{"compound": "MnNi₄Th", "space_group": "Cmmm", "method": "DFT-r2SCAN", "unit-cell volume [Å³]": 173.8, "number of atoms in the cell": 12}
{"compound": "brucite H₂MgO₂", "space_group": "P-3m1", "method": "PBE+D3(BJ)", "unit-cell volume (5 atoms) [Å³]": 39.83}
{"compound": "V4GaPb", "space_group": "P4/mmm", "method": "DFT-r2SCAN", "unit-cell volume [Å³]": 90.80, "number of formula units Z": 1, "volume per atom [Å³]": 15.13}
{"compound": "Sr2Ga2Al2TeS7", "space_group": "Cm", "method": "DFT-PBEsol", "unit-cell volume [Å³]": 669.8, "number of formula units Z": 2}
{"compound": "In₄Pt", "space_group": "P4/mmm", "method": "DFT-r2SCAN", "unit-cell volume [Å³]": 124.4, "number of formula units Z": 1}
{"compound": "AgAlGeTe4", "space_group": "I-4", "method": "HSE06+D3", "unit-cell volume (Z = 2) [Å³]": 410.2}
{"compound": "Hf₂Ir₆Sc₃Ta", "space_group": "Cmmm", "method": "DFT-r2SCAN", "unit-cell volume (Z = 2) [Å³]": 403.9, "volume per atom [Å³]": 16.83}
{"compound": "Sr2Pt3CdSb4", "space_group": "P-4m2", "method": "DFT-r2SCAN", "unit-cell volume (10 atoms) [Å³]": 243.1}
{"compound": "I₄InNa₂Tl", "space_group": "P2/m", "method": "MACE-MPA-0 (machine-learned potential)", "unit-cell volume [Å³]": 317.7, "number of formula units Z": 1, "volume per atom [Å³]": 39.71}
{"compound": "Hf₂NbTl", "space_group": "P4/mmm", "method": "DFT-r2SCAN", "unit-cell volume [Å³]": 84.44, "number of atoms in the cell": 4, "volume per atom [Å³]": 21.11}
{"compound": "AgAsSe2", "space_group": "R-3m", "method": "DFT-PBEsol", "unit-cell volume (hexagonal axes, 12 atoms) [Å³]": 246.7, "volume per atom [Å³]": 20.55}
{"compound": "Pb2HfTiO6", "space_group": "P4/mmm", "method": "DFT-PBE", "unit-cell volume (10 atoms) [Å³]": 133.6, "volume per atom [Å³]": 13.36}
{"compound": "CMo₄NSi₂", "space_group": "P-3m1", "method": "DFT-r2SCAN", "unit-cell volume (8 atoms) [Å³]": 100.6}
{"compound": "As₃BiSiSnZn₂", "space_group": "P1", "method": "DFT-r2SCAN", "unit-cell volume [Å³]": 203.0, "number of atoms in the cell": 8}
{"compound": "BiK₆Na₆P₃", "space_group": "Cm", "method": "PET-MAD-S 1.6 (machine-learned potential)", "unit-cell volume (Z = 2) [Å³]": 985.1}
{"compound": "Al₂CsZn₂", "space_group": "I4/mmm", "method": "DFT (LDA)", "unit-cell volume (10 atoms) [Å³]": 231.6}
{"compound": "Al₃Fe₆InSi₆", "space_group": "P1", "method": "DFT-PBEsol", "unit-cell volume (16 atoms) [Å³]": 197.5}
{"compound": "Au7Ga", "space_group": "Fm-3m", "method": "DFT-r2SCAN", "unit-cell volume [Å³]": 556.0, "number of atoms in the cell": 32}
{"compound": "Au₂I₂PTe₃", "space_group": "Pm", "method": "DFT-PBE", "unit-cell volume [Å³]": 245.0, "number of atoms in the cell": 8}
{"compound": "Cl₅ORb₂U", "space_group": "I4mm", "method": "r2SCAN+U", "unit-cell volume [Å³]": 544.9, "number of formula units Z": 2, "volume per atom [Å³]": 30.27}
{"compound": "half-Heusler PbPtZr", "method": "vdW-DF3-opt2", "unit-cell volume [Å³]": 269.1, "number of atoms in the cell": 12}
{"compound": "AgAlTe2", "space_group": "I-42d", "method": "PBE0", "unit-cell volume (16 atoms) [Å³]": 492.5}
{"compound": "CeO₃Rb₂", "space_group": "C2/m", "method": "DFT-r2SCAN", "unit-cell volume (Z = 4) [Å³]": 460.1, "volume per atom [Å³]": 19.17}
{"compound": "Zr2N2O", "space_group": "I4/mmm", "method": "PET-OMat-S (machine-learned potential)", "unit-cell volume [Å³]": 179.1, "number of atoms in the cell": 10}